Computed values

PBE+D3(BJ) gives a free-standing 2D crystal of monoclinic ordered Sb<sub>2</sub>Se<sub>0.5</sub>Te<sub>2.5</sub> in P2/m, monoclinic (3 ML) (remark: doubtful) a cleaving energy of 0.42 J m⁻².
PET-OMat-S+D3(BJ) (machine-learned potential) gives a free-standing 2D crystal of rhombohedral InGaSeTe in R3m, rhombohedral (layer count 1) a cleaving energy of 0.32 J m⁻².
LDA predicts that a sheet of BN in Fmm2 (3 layers) has a cleaving energy of 0.17 J m⁻².
PBE+D3(BJ) gives a free-standing 2D crystal of monoclinic InGa<sub>5</sub>Te<sub>5</sub>Se in Cm, monoclinic (layer count 1) a cleaving energy of 0.32 J m⁻².
LDA gives a free-standing 2D crystal of rhombohedral Bi<sub>2</sub>Te<sub>2</sub>Se in R-3m, rhombohedral (2 ML) a cleaving energy of 0.28 J m⁻².
rev-vdW-DF2 predicts that a free-standing 2D crystal of trigonal VSe<sub>2</sub> (vanadium diselenide) in P-3m1, trigonal (3 ML) has a cleaving energy of 0.38 J m⁻².
LDA gives a sheet of HfSSe in P3m1 (3 layers) a cleaving energy of 0.27 J m⁻².
PBE+D3(BJ) gives a free-standing 2D crystal of paraguanajuatite (bismuth selenide) (3 ML) a cleaving energy of 0.41 J m⁻².
MACE-MPA-0+D3(BJ) (machine-learned potential) predicts that a sheet of InTe in P-6m2 (1 layer) has a cleaving energy of 0.29 J m⁻².
MACE-MPA-0+D3(BJ) (machine-learned potential) gives a free-standing 2D crystal of monoclinic WMo<sub>2</sub>S<sub>3</sub>Se<sub>3</sub> in Cm, monoclinic (layer count 1) a cleaving energy of 0.53 J m⁻².
PET-OMat-S+D3(BJ) (machine-learned potential) gives a sheet of WSSe in R3m (3 layers) a cleaving energy of 0.54 J m⁻².
PBE+D3(BJ) gives a free-standing 2D crystal of monoclinic PtPdS<sub>4</sub> (platinum palladium sulfide) in P2/m, monoclinic (layer count 1) a cleaving energy of 0.61 J m⁻².
LDA gives a free-standing 2D crystal of trigonal TiSSe in P3m1, trigonal (2 ML) a cleaving energy of 0.31 J m⁻².
rev-vdW-DF2 predicts that a free-standing 2D crystal of trigonal HfTe<sub>2</sub> (hafnium ditelluride) in P-3m1, trigonal (layer count 1) has a cleaving energy of 0.37 J m⁻².
PBE+D3(BJ) predicts that a free-standing 2D crystal of monoclinic TiSnS<sub>2</sub>Se<sub>2</sub> in Pm, monoclinic (3 ML) (remark: doubtful) has a cleaving energy of 0.38 J m⁻².
LDA gives a free-standing 2D crystal of rhombohedral NiClI in R3m, rhombohedral (2 ML) (remark: doubtful) a cleaving energy of 0.76 J m⁻².
rVV10 gives a free-standing 2D crystal of rhombohedral GeBi<sub>2</sub>Te<sub>4</sub> in R3m, rhombohedral (2 ML) a cleaving energy of 0.50 J m⁻².
PBE+D3(BJ) predicts that a free-standing 2D crystal of tolbachite (copper(II) chloride) in C2/m, monoclinic (layer count 1) has a cleaving energy of 0.21 J m⁻².
SevenNet-0+D3(BJ) (machine-learned potential) gives a free-standing 2D crystal of monoclinic Sn<sub>3</sub>S<sub>2</sub>Se<sub>4</sub> in C2/m, monoclinic (2 ML) a cleaving energy of 0.32 J m⁻².
PBE+D3(BJ) predicts that a sheet of HfZrTaSe6 in Cm (1 layer) has a cleaving energy of 0.51 J m⁻².
PBE+D3(BJ) predicts that a sheet of WS2 in P63/mmc (3 layers) has a cleaving energy of 0.58 J m⁻².
MACE-MPA-0+D3(BJ) (machine-learned potential) gives a sheet of WSTe in R3m (2 layers) a cleaving energy of 0.80 J m⁻².
PBE+D3(BJ) predicts that a free-standing 2D crystal of rhombohedral NaBiAsBr in R3m, rhombohedral (layer count 1) has a cleaving energy of 1.04 J m⁻².
PBE+D3(BJ) predicts that a free-standing 2D crystal of monoclinic Bi<sub>3</sub>SbTe<sub>6</sub> in Cm, monoclinic (layer count 1) has a cleaving energy of 0.47 J m⁻².